Calculated properties

Task: estimate the DFT (r2SCAN) result for InGaSn2 (P4/mmm).
Answer: energy above hull 161 meV/atom, cohesive energy 2.78 eV/atom, states at Fermi level 0.40 per eV per atom, unenhanced Sommerfeld coefficient 3.76 mJ/(mol K²), density 7.06 g/cm³ and formation energy with spin-orbit coupling 0.164 eV/atom

Q: What does r²SCAN+U give for BiCoIrO6 (P4_2nm)?
A: The vibrational entropy (50 K) is 11.7 J/(mol K), the vibrational entropy (100 K) is 44.1 J/(mol K), the vibrational entropy (200 K) is 115.2 J/(mol K), the vibrational entropy (298 K) is 177.3 J/(mol K), the vibrational entropy (600 K) is 313.2 J/(mol K) and the vibrational entropy (1000 K) is 423.0 J/(mol K).